Simulation summary

Task: estimate the r²SCAN result for Y3RhIr2Ga2Sn in Amm2, orthorhombic.
Answer: gallium 4s occupation number per atom 1.2, occupied Ga 4s band centre relative to E_F -6.63 eV, gallium 4p occupation number per atom 2.1, occupied Ga 4p band centre relative to E_F -2.82 eV, tin 5s occupation number per atom 1.3 and occupied Sn 5s band centre relative to E_F -8.05 eV

Q: What does r²SCAN give for Ba3Cu4Al2 in C2/m, monoclinic?
A: The barium 5p occupation number per atom is 6.0, the occupied Ba 5p band centre relative to E_F is -14.10 eV, the copper 3d occupation number per atom is 9.8, the occupied Cu 3d band centre relative to E_F is -3.07 eV, the aluminum 3p occupation number per atom is 3.1 and the occupied Al 3p band centre relative to E_F is -2.06 eV.

Task: estimate the r2SCAN+rVV10 result for C10H10CuN4O6 in P2_1/c, monoclinic.
Answer: nitrogen 2p occupation number per atom 3.0, N 2p-band center vs. VBM (occupied states) -4.85 eV, hydrogen 1s occupation number per atom 0.5 and H 1s-band center vs. VBM (occupied states) -6.80 eV

Q: What does r2SCAN+rVV10 give for C2H10N2O6P2Zn2 in P2_1/c, monoclinic?
A: The nitrogen 2p occupation number per atom is 4.1, the N 2p-band center vs. VBM (occupied states) is -4.61 eV, the hydrogen 1s occupation number per atom is 0.7, the H 1s-band center vs. VBM (occupied states) is -4.61 eV, the zinc 3d occupation number per atom is 9.9 and the Zn 3d-band center vs. VBM (occupied states) is -3.95 eV.

Task: estimate the r2SCAN+U result for Ag2FeAlO4 in P-3m1.
Answer: silver 4d occupation number per atom 9.7, Ag 4d-band center vs. VBM (occupied states) -3.36 eV, iron 3d occupation number per atom 5.6, Fe 3d-band center vs. VBM (occupied states) -6.10 eV, aluminum 3p occupation number per atom 0.7 and Al 3p-band center vs. VBM (occupied states) -4.72 eV

Q: What does r²SCAN give for La8IrIn3 in P63mc?
A: The lanthanum 5d occupation number per atom is 2.2, the occupied La 5d band centre relative to E_F is -1.58 eV, the lanthanum 4f occupation number per atom is 0.1, the occupied La 4f band centre relative to E_F is -1.31 eV, the iridium 5d occupation number per atom is 7.8 and the occupied Ir 5d band centre relative to E_F is -2.91 eV.

Q: What does r²SCAN give for Sc2Zr5Al in Amm2?
A: The scandium 3d occupation number per atom is 1.8, the occupied Sc 3d band centre relative to E_F is -1.10 eV, the zirconium 4d occupation number per atom is 3.1, the occupied Zr 4d band centre relative to E_F is -1.21 eV, the aluminum 3p occupation number per atom is 2.5 and the occupied Al 3p band centre relative to E_F is -2.01 eV.

Task: estimate the r²SCAN result for Ag2InF6 in P2_1/c, monoclinic.
Answer: fluorine 2p occupation number per atom 5.6 and occupied F 2p band centre relative to E_F -3.82 eV

Task: estimate the r2SCAN+rVV10 result for Cs2BaCdBi2 in Pmc21.
Answer: cesium 5p occupation number per atom 6.0, Cs 5p-band center vs. VBM (occupied states) -10.04 eV, barium 5p occupation number per atom 6.0, Ba 5p-band center vs. VBM (occupied states) -13.55 eV, cadmium 4d occupation number per atom 10 and Cd 4d-band center vs. VBM (occupied states) -8.59 eV

Task: estimate the r²SCAN result for RhAu2Ga8 in C2/m, monoclinic.
Answer: rhodium 4d occupation number per atom 8.4, occupied Rh 4d band centre relative to E_F -3.14 eV, gold 5d occupation number per atom 9.5, occupied Au 5d band centre relative to E_F -5.55 eV, gallium 4s occupation number per atom 1.2 and occupied Ga 4s band centre relative to E_F -6.22 eV

Task: estimate the r²SCAN result for Ac(HSO4)3 in P6_3, hexagonal.
Answer: sulfur 3p occupation number per atom 1.3, S 3p-band center vs. VBM (occupied states) -6.21 eV, oxygen 2p occupation number per atom 4.8 and O 2p-band center vs. VBM (occupied states) -2.94 eV

Q: What does r2SCAN+rVV10 give for K2Mg2SbAs in P4mm, tetragonal?
A: The arsenic 4s occupation number per atom is 1.8, the As 4s-band center vs. VBM (occupied states) is -9.75 eV, the arsenic 4p occupation number per atom is 4.9 and the As 4p-band center vs. VBM (occupied states) is -1.57 eV.

Task: estimate the r2SCAN+rVV10 result for CaRuF6 in C2/m.
Answer: ruthenium 4d occupation number per atom 5.6, Ru 4d-band center vs. VBM (occupied states) -3.98 eV, fluorine 2p occupation number per atom 5.6 and F 2p-band center vs. VBM (occupied states) -4.77 eV

Task: estimate the r²SCAN result for SrCo2In9 in P6/mmm, hexagonal.
Answer: cobalt 3d occupation number per atom 8.0, occupied Co 3d band centre relative to E_F -1.56 eV, indium 5s occupation number per atom 1.1, occupied In 5s band centre relative to E_F -5.70 eV, indium 5p occupation number per atom 2.1 and occupied In 5p band centre relative to E_F -3.53 eV

Q: What does r²SCAN give for V3Mn in Pm-3n, cubic?
A: The vanadium 3d occupation number per atom is 4.0, the occupied V 3d band centre relative to E_F is -1.59 eV, the manganese 3d occupation number per atom is 5.7 and the occupied Mn 3d band centre relative to E_F is -2.40 eV.

Q: What does r2SCAN+rVV10 give for α-Tl2Te2O5?
A: The tellurium 5p occupation number per atom is 1.9, the Te 5p-band center vs. VBM (occupied states) is -4.50 eV, the oxygen 2p occupation number per atom is 5.0 and the O 2p-band center vs. VBM (occupied states) is -2.93 eV.

Q: What does r²SCAN give for Heusler UNi2In?
A: The indium 5s occupation number per atom is 1.1, the occupied In 5s band centre relative to E_F is -6.14 eV, the indium 5p occupation number per atom is 2.1 and the occupied In 5p band centre relative to E_F is -2.81 eV.

Q: What does r²SCAN give for TaFeOsAl in F-43m, cubic?
A: The tantalum 5d occupation number per atom is 3.9, the Ta 5d-band center vs. VBM (occupied states) is -3.40 eV, the iron 3d occupation number per atom is 7.0, the Fe 3d-band center vs. VBM (occupied states) is -1.67 eV, the osmium 5d occupation number per atom is 7.1 and the Os 5d-band center vs. VBM (occupied states) is -3.20 eV.

Task: estimate the r2SCAN+U result for CsFeCl3·2H2O in Pcca, orthorhombic.
Answer: cesium 5p occupation number per atom 6.0, Cs 5p-band center vs. VBM (occupied states) -7.42 eV, iron 3d occupation number per atom 6.2, Fe 3d-band center vs. VBM (occupied states) -3.35 eV, oxygen 2p occupation number per atom 5.0 and O 2p-band center vs. VBM (occupied states) -5.64 eV

Task: estimate the r2SCAN+U result for U(PO4)F in Pnma, orthorhombic.
Answer: oxygen 2p occupation number per atom 4.9, O 2p-band center vs. VBM (occupied states) -4.23 eV, fluorine 2p occupation number per atom 5.4 and F 2p-band center vs. VBM (occupied states) -4.79 eV

Q: What does r2SCAN+rVV10 give for CH6N2OS in P2_1/c, monoclinic?
A: The nitrogen 2p occupation number per atom is 4.1, the N 2p-band center vs. VBM (occupied states) is -5.57 eV, the sulfur 3p occupation number per atom is 4.5 and the S 3p-band center vs. VBM (occupied states) is -1.05 eV.

Task: estimate the r²SCAN result for Sr2Pd4PtSb3 in P-4m2, tetragonal.
Answer: palladium 4d occupation number per atom 9.4, occupied Pd 4d band centre relative to E_F -3.22 eV, platinum 5d occupation number per atom 9.3, occupied Pt 5d band centre relative to E_F -2.36 eV, antimony 5s occupation number per atom 1.6 and occupied Sb 5s band centre relative to E_F -9.87 eV

Q: What does r2SCAN+rVV10 give for Rb2K2OI2 in I4/mmm?
A: The iodine 5p occupation number per atom is 5.7 and the I 5p-band center vs. VBM (occupied states) is -3.48 eV.

Task: estimate the r²SCAN result for Sc2ZrAgO in P4/mmm, tetragonal.
Answer: oxygen 2p occupation number per atom 4.9 and occupied O 2p band centre relative to E_F -7.23 eV